Al3Nb2Pt (P3m1) by r2SCAN+SOC → volume of the unit cell 98.66 Å³, number of formula units Z 1, volume per atom 16.44 Å³
AlAs2GaInSb (Cm) by r2SCAN → volume of the unit cell (24 atoms) 643.0 Å³